First-principles data

| formula | symmetry | theory | result |
|---|---|---|---|
| AgNTi3 | P6_3/mmc, no. 194 | GGA-PBEsol | bulk modulus B 148 GPa |
| Ge2SnY2 | Cmmm, no. 65 | r²SCAN | volume per atom 23.6 Å^3/atom |